Calculated properties

At the r²SCAN level, amorphous Ni–Pt–Au–P (44 at.% Ni, 16 at.% Pt, 15 at.% Au and 25 at.% P) (remark: a learned potential made the glass; this method failed its lab check) shows a total thermal conductivity at 300 K of 4.75 W/m-K, an electronic thermal conductivity κe at T = 300 K of 4.31 W/m-K and a vibrational thermal conductivity at 300 K of 0.43 W/m-K.
At the r2SCAN+SOC level, conduction electrons in Tl2Te3 (#15) (remark: The undoped crystal's own electrons and holes change the coefficient by 10 μV/K or more up to 10¹⁸ per cm³ at 600 K and up to 10¹⁹ at 900 K, and the second set's often at heavier doping and lower temperature too. Those values hang on the gap, and on giving electrons and holes the same relaxation time. r2SCAN usually makes a gap too narrow. HSE06 gives these bands a gap of 0.68 eV) shows a thermoelectric power (TEP) at 300 K with doping of 1e+18 per cubic centimetre of -394 μV K⁻¹, a thermoelectric power (TEP) at 300 K with doping of 1e+19 per cubic centimetre of -206 μV K⁻¹, a thermoelectric power (TEP) at 300 K with doping of 1e+20 per cubic centimetre of -90 μV K⁻¹ and a thermoelectric power (TEP) at 300 K with doping of 1e+21 per cubic centimetre of -34 μV K⁻¹.
At the r²SCAN level, Ce3Cu3Sb4 (#220) (at 300 K) shows a third- to second-order force ratio F3/F2 in percent at classical thermal displacements of 17, a percent 4-phonon contribution to τ⁻¹ of heat-carrying phonons of 6 and a wave-like tunneling share of κL in percent of 10.
At the ensemble Monte Carlo (on r2SCAN's valleys corrected by HSE06) level, AlSiO3 (#162) shows a longitudinal electron mobility (∥ E, Monte Carlo) of 35 cm2/V·s, an electron ⟨E⟩ at 100 kV/cm of 0.043 eV, an average electron velocity over the first 50 nm at 100 kV/cm of 0.27 10⁷ cm/s and a drift velocity of electrons in an electric field of 100 kV/cm of 0.28 10⁷ cm/s.